Tl2MnBr6 (space group Fm-3m, cubic) by DFT-LDA (remark: another spin order may be lower) -> magnetic moment per formula unit 3.00 μB
CrSb (space group P4/nmm) by r2SCAN meta-GGA -> magnetic moment per formula unit 0.00 μB
FeNi2LiAl2 (space group Pm) by DFT (PBE) (remark: another spin order may be lower) -> magnetic moment per formula unit 1.88 μB
Mg4VO5 (space group I4/m, tetragonal) by DFT (PBEsol) (remark: not the ground state) -> magnetic moment per formula unit 3.0 μB
Y6PtTe3Se2 (space group C2/m, monoclinic) by r2SCAN+rVV10 -> magnetic moment per formula unit 0.45 μB
Mg2IrO4 (space group P2/m, monoclinic) by HSE06 hybrid DFT -> magnetic moment per formula unit 1.00 μB
MgZn2-type Mg2Eu by DFT (PBEsol) (remark: other calculations of this phase find no net moment) -> magnetic moment per formula unit 7.25 μB
HfZr2TaAl3 (space group P-6m2, hexagonal) by r2SCAN meta-GGA -> magnetic moment per formula unit 0.00 μB
WMoO6 (space group R3, rhombohedral) by r2SCAN meta-GGA -> magnetic moment per formula unit 0.00 μB
lithium sulfide (space group P63/mmc, hexagonal) by r2SCAN meta-GGA -> magnetic moment per formula unit 0.00 μB
RbTbTe2 (space group R-3m, rhombohedral) by r2SCAN+rVV10 (remark: 4f moments left out) -> magnetic moment per formula unit 0.00 μB
CsRhPt3P2 (space group P4/nmm) by r2SCAN meta-GGA -> magnetic moment per formula unit 0.00 μB
Eu2Rh3Pb5 (space group Cmc21) by PBE+U (remark: another spin order may be lower) -> magnetic moment per formula unit 14.21 μB
Cs2RhF4Cl2 (space group I4/mmm, tetragonal) by BEEF-vdW -> magnetic moment per formula unit 1.00 μB
chalcopyrite CdSiAs2 (space group I-42d) by HSE06 hybrid DFT -> magnetic moment per formula unit 0.00 μB
TiAg3 (space group Pm-3m) by r2SCAN meta-GGA (remark: another spin order may be lower) -> magnetic moment per formula unit 2.28 μB
Mn4Rh2IrGa (space group I-4m2, tetragonal) by r2SCAN meta-GGA -> magnetic moment per formula unit 0.00 μB
AcCo2O6 (space group C2/m, monoclinic) by r2SCAN+U -> magnetic moment per formula unit 0.00 μB
Ni2Pd2CuAg (space group P-1, triclinic) by DFT-LDA (remark: another spin order may be lower) -> magnetic moment per formula unit 1.35 μB
Zn2CoTa2O8 (space group C2/c) by r2SCAN+U -> magnetic moment per formula unit 3.00 μB
SnSiAs2 (space group P3m1) by r2SCAN+rVV10 -> magnetic moment per formula unit 0.00 μB
K2Na2BeP2 (space group R-3m) by r2SCAN meta-GGA -> magnetic moment per formula unit 0.00 μB
Th2Fe8Co9 (space group R-3m, rhombohedral) by r2SCAN meta-GGA -> magnetic moment per formula unit 35.10 μB
cubic europium titanate by BEEF-vdW -> magnetic moment per formula unit 6.96 μB